Calculated properties

According to r²SCAN, Sn2ZnAu2 (P21/m, No. 11) has a nearest-neighbour Zn–Zn distance of 2.61 Å, a shortest Au–Zn bond length of 2.64 Å and a shortest Au–Sn bond length of 2.81 Å.

According to r²SCAN+rVV10, Sc2Sr2Sb2S (I4/mmm, No. 139) has a shortest Sc–S bond length of 2.43 Å, a shortest Sr–S bond length of 2.92 Å and a shortest Sc–Sb bond length of 3.20 Å.